Computed values

With r2SCAN, we obtain for YNbC2 (Pnma) an energy above hull (E_hull) of 46 meV atom⁻¹, a cohesive energy per atom of 6.98 eV atom⁻¹, a total DOS at the Fermi energy of 0.26 per eV per atom, a bare electronic specific heat coefficient γ of 2.48 mJ/(mol K²) and a ρ_calc of 6.12 g/cc.

Calculations on rhombohedral WB2 (tungsten diboride) (#166) with r2SCAN yield an energy above hull (E_hull) of 28 meV atom⁻¹, a cohesive energy per atom of 7.12 eV atom⁻¹, a total DOS at the Fermi energy of 0.30 per eV per atom, a bare electronic specific heat coefficient γ of 2.16 mJ/(mol K²), a ρ_calc of 12.46 g/cc and a ΔE_f with SOC of -0.316 eV atom⁻¹. When WB2 (hexagonal) is measured, the density is 12.75 g/cm³.

Calculations on 53.8Al2O3-46.2SrO glass (mol%) with r²SCAN+rVV10 (remark: a learned potential made the glass) yield a vibrational entropy (300 K) of 2.09 k_B per atom and a zero-point energy of 79.9 meV atom⁻¹.

Calculations on cubic IrRhAl2 (#225) with PBEsol+DMFT yield a Sommerfeld coefficient γ of 3.484 mJ/(mol K²).

Calculations on monoclinic MnSc2Se4 (#12) with r2SCAN yield a vibrational contribution to the entropy at 50 K of 23.8 J/(mol K), a vibrational contribution to the entropy at 100 K of 82.6 J/(mol K), a vibrational contribution to the entropy at 200 K of 178.5 J/(mol K), a vibrational contribution to the entropy at 298 K of 242.9 J/(mol K), a vibrational contribution to the entropy at 600 K of 361.2 J/(mol K) and a vibrational contribution to the entropy at 1000 K of 449.4 J/(mol K).

With r2SCAN, we obtain for tetragonal NpPS4 (#142) a vibrational contribution to the entropy at 50 K of 22.8 J/(mol K), a vibrational contribution to the entropy at 100 K of 62.4 J/(mol K), a vibrational contribution to the entropy at 200 K of 129.0 J/(mol K), a vibrational contribution to the entropy at 298 K of 177.6 J/(mol K), a vibrational contribution to the entropy at 600 K of 273.6 J/(mol K) and a vibrational contribution to the entropy at 1000 K of 348.0 J/(mol K).

Calculations on rhombohedral NaMnVO4 (#148) with a learned potential, harmonic, on a structure that the potential relaxed and DFT didn't yield a first phononic band gap edge ratio from a machine-learned interatomic potential (upper/lower, 1 when there is no gap) of 1.04, a ZPE (MLIP) of 64.2 meV atom⁻¹ and a vibrational contribution to the entropy at T = 298 K (ML potential) of 157.5 J/(mol K).

With r2SCAN, we obtain for NaCN2H (Pbcm) a constant-volume heat capacity (Cv, 50 K) of 16.0 J/(mol K), a constant-volume heat capacity (Cv, 100 K) of 42.0 J/(mol K), a constant-volume heat capacity (Cv, 200 K) of 66.5 J/(mol K), a constant-volume heat capacity (Cv, 298 K) of 78.5 J/(mol K), a constant-volume heat capacity (Cv, 600 K) of 97.0 J/(mol K) and a constant-volume heat capacity (Cv, 1000 K) of 108.0 J/(mol K).

With PBEsol+DMFT, we obtain for tetragonal Co4AuSn5 (#123) (in the unit cell of Co4AuGa5) a Sommerfeld coefficient γ of 15.37 mJ/(mol K²).

With PBEsol+DMFT, we obtain for RuCoNi2 (Imm2) a Sommerfeld coefficient γ of 30.536 mJ/(mol K²).

With PBEsol+DMFT, we obtain for zinc-blende niobium nitride (NbN) (pressurized to 1.5 GPa) a Sommerfeld coefficient γ of 4.454 mJ/(mol K²). Measurements on NbN (phase not stated) at ambient pressure find a Sommerfeld coefficient of 2.6 mJ/(mol K²) (low-temperature specific heat).

With r2SCAN, we obtain for cubic Mn3ZnC (#221) a vibrational contribution to the entropy at 50 K of 8.5 J/(mol K), a vibrational contribution to the entropy at 100 K of 38.5 J/(mol K), a vibrational contribution to the entropy at 200 K of 92.0 J/(mol K), a vibrational contribution to the entropy at 298 K of 131.5 J/(mol K), a vibrational contribution to the entropy at 600 K of 210.5 J/(mol K) and a vibrational contribution to the entropy at 1000 K of 272.5 J/(mol K).

Calculations on tetragonal Sc5RuCu4 (#123) with r2SCAN yield an energy above hull (E_hull) of 2 meV atom⁻¹, a cohesive energy per atom of 4.56 eV atom⁻¹, a total DOS at the Fermi energy of 0.65 per eV per atom, a bare electronic specific heat coefficient γ of 15.3 mJ/(mol K²) and a ρ_calc of 5.72 g/cc.

Calculations on orthorhombic Tb2SiO4Se (#57) with r2SCAN yield a vibrational contribution to the entropy at 50 K of 16.0 J/(mol K), a vibrational contribution to the entropy at 100 K of 53.6 J/(mol K), a vibrational contribution to the entropy at 200 K of 122.4 J/(mol K), a vibrational contribution to the entropy at 298 K of 177.6 J/(mol K), a vibrational contribution to the entropy at 600 K of 295.2 J/(mol K) and a vibrational contribution to the entropy at 1000 K of 391.2 J/(mol K).

Calculations on orthorhombic Hf5MnCo6 (#71) with r2SCAN yield an energy above hull (E_hull) of 3 meV atom⁻¹, a cohesive energy per atom of 5.67 eV atom⁻¹, a total DOS at the Fermi energy of 0.33 per eV per atom, a bare electronic specific heat coefficient γ of 9.4 mJ/(mol K²), a ρ_calc of 11.78 g/cc and a ΔE_f with SOC of -0.394 eV atom⁻¹.

Calculations on CaRh2GaSn (P4/nmm) with r2SCAN yield an energy above hull (E_hull) of 47 meV atom⁻¹, a cohesive energy per atom of 4.51 eV atom⁻¹, a total DOS at the Fermi energy of 0.50 per eV per atom, a bare electronic specific heat coefficient γ of 5.85 mJ/(mol K²), a ρ_calc of 7.35 g/cc and a ΔE_f with SOC of -0.691 eV atom⁻¹.

Calculations on tetragonal Ba2MgAu4Ge3 (#115) with r2SCAN yield an energy above hull (E_hull) of 41 meV atom⁻¹, a cohesive energy per atom of 3.69 eV atom⁻¹, a total DOS at the Fermi energy of 0.37 per eV per atom, a bare electronic specific heat coefficient γ of 8.8 mJ/(mol K²), a ρ_calc of 9.39 g/cc and a ΔE_f with SOC of -0.592 eV atom⁻¹.

With r2SCAN, we obtain for hexagonal SrZn2 (#194) an energy above hull (E_hull) of 48 meV atom⁻¹, a cohesive energy per atom of 1.78 eV atom⁻¹, a total DOS at the Fermi energy of 0.49 per eV per atom, a bare electronic specific heat coefficient γ of 3.45 mJ/(mol K²) and a ρ_calc of 5.44 g/cc.

With r2SCAN, we obtain for tetragonal Fe6RhPt (#123) an energy above hull (E_hull) of 19 meV atom⁻¹, a cohesive energy per atom of 5.06 eV atom⁻¹, a total DOS at the Fermi energy of 0.47 per eV per atom, a bare electronic specific heat coefficient γ of 8.80 mJ/(mol K²), a ρ_calc of 10.26 g/cc and a ΔE_f with SOC of -0.166 eV atom⁻¹.

With r²SCAN+DMFT at 600 K with a fixed double counting, we obtain for TiCrC2 (P63/mmc) a minimum of the magnetic-ion character at the VBM and at the CBM (DMFT, 0 if gapless or if the gap is set by a wide band) of 0.00 % and an electronic heat capacity coefficient by DMFT of 0.96 mJ/(mol K²).

With r2SCAN, we obtain for orthorhombic Mg2Zn3Al (#69) an energy above hull (E_hull) of 73 meV atom⁻¹, a cohesive energy per atom of 1.96 eV atom⁻¹, a total DOS at the Fermi energy of 0.32 per eV per atom, a bare electronic specific heat coefficient γ of 4.56 mJ/(mol K²) and a ρ_calc of 4.42 g/cc.

With r2SCAN, we obtain for monoclinic CoNi2As4 (#12) an energy above hull (E_hull) of 69 meV atom⁻¹, a cohesive energy per atom of 3.87 eV atom⁻¹, a total DOS at the Fermi energy of 0.39 per eV per atom, a bare electronic specific heat coefficient γ of 6.51 mJ/(mol K²) and a ρ_calc of 7.62 g/cc.

With r2SCAN, we obtain for hexagonal V6Ge2P (#189) an energy above hull (E_hull) of 18 meV atom⁻¹, a cohesive energy per atom of 4.90 eV atom⁻¹, a total DOS at the Fermi energy of 0.71 per eV per atom, a bare electronic specific heat coefficient γ of 15.12 mJ/(mol K²) and a ρ_calc of 6.51 g/cc.

Calculations on tetragonal LaFeGe3 (#107) with r2SCAN yield a Cp at 300 K of 122.0 J/(mol K), a specific heat capacity at 300 K of 0.296 J g⁻¹ K⁻¹ and an electronic contribution to the heat capacity of 1.5 J/(mol K).